formula & symmetry & theory & remark & result \\
\hline
Mg1 Sn3 Te4 & I4/mmm & vdW-DF3-opt2 & - & magnetic moment 0.00 μB/formula unit \\
CaCuF5 & C2/c & r²SCAN & - & magnetic moment 0.00 μB per formula unit \\
Au3 Mn2 & I4/mmm & WC & other calculations of this phase find no net moment & net moment 8.17 μB per formula unit \\
Cl11 Rb7 V2 & C2/m & r2SCAN+rVV10 & - & net magnetic moment 0.00 μB per formula unit \\
Cu1 Ge4 La1 Ni1 Y5 & P2/c & r²SCAN & the magnetic order is undecided & net magnetic moment 1.05 μB/formula unit \\
Ba1 Ca1 Zn1 & P4/nmm & r2SCAN+rVV10 & - & total magnetic moment per formula unit 0.07 μB \\
S2 Sc2 Te1 & Fddd & r²SCAN & - & net moment 0.00 μB per formula unit \\
Pd2 Si4 Th3 & C2/m & r²SCAN & - & net moment per formula unit 0.00 μB \\
tetragonal pentatungsten trisilicide & - & r²SCAN & - & magnetic moment 0.00 μB/formula unit \\
CaIBr (calcium bromide iodide) & P2$_{1}$/m & PBE & - & net moment 0.00 μB per formula unit \\
La2Mn3AuSi4 & P-4m2 & r²SCAN & another spin order may be lower & total magnetic moment per formula unit 7.72 μB \\
Al1 B8 Nb3 & P6/mmm & r²SCAN & - & magnetic moment 0.00 μB per formula unit \\
L12 Fe$_{3}$Ge & - & HSE06 & - & total spin moment per formula unit 8.44 μB \\
Cr1 Rh3 & Pm$\bar{3}$m & SCAN+rVV10 & other calculations of this phase find no net moment & net magnetic moment 1.60 μB per formula unit \\
Ba2ScCrN4 & P-1 & r²SCAN & the magnetic order is undecided & total magnetic moment 0.50 μB per formula unit \\
Fe1 Se2 Zn1 & P$\bar{4}$m2 & HSE06 & not the ground state & net magnetic moment per formula unit 4.0 μB \\
Ca1 P2 Sr2 & Pnma & LAK & - & net magnetic moment 0.00 μB per formula unit \\
Cu1 Te4 V4 & I4/m & PBEsol & - & magnetic moment 0.00 μB per formula unit \\
Mg1 Ni2 O4 & I4$_{1}$/a & LDA & doubtful & total magnetic moment 1.96 μB per formula unit \\
ZrCo2B & R-3m & PBE & - & net magnetic moment 0.00 μB/formula unit \\
Fe3 Ir1 & P4/mmm & HSE06 & - & total magnetic moment per formula unit 9.87 μB \\
Fe7Pt2Co5 & P4/mmm & PBEsol & another spin order may be lower & net moment 28.21 μB/formula unit \\
N2 Po1 Zr2 & P2$_{1}$/m & r²SCAN & - & total magnetic moment 0.00 μB/formula unit \\
Ga$_{2}$S$_{3}$ (gallium sesquisulfide) & R$\bar{3}$m & r2SCAN+D4 & - & total magnetic moment 0.00 μB per formula unit \\
As1 Mn2 Na2 Sb1 & P4mm & LAK & - & net moment 0.00 μB/formula unit \\
Co1 Cu2 Sc4 & Cmmm & r²SCAN & - & net magnetic moment 0.00 μB per formula unit \\
FeNiRhGa & F-43m & r²SCAN & - & total spin moment per formula unit 4.17 μB \\
Cs2Cu3Te2F & R-3m & PBE & - & net magnetic moment 0.00 μB per formula unit \\
B1 Co1 O6 W1 & P4/nnc & r2SCAN+U & - & net moment 0.00 μB/formula unit \\
Fe3 Ir4 & I4/mmm & r²SCAN & the magnetic order is undecided & magnetic moment per formula unit 2.80 μB \\
SrCdTc2O8 & I-4 & r²SCAN & - & magnetic moment per formula unit 0.00 μB \\
alpha-iron(III) oxide & R$\bar{3}$c & revPBE & in its own antiferromagnetic order & magnetic moment per formula unit 0.00 μB \\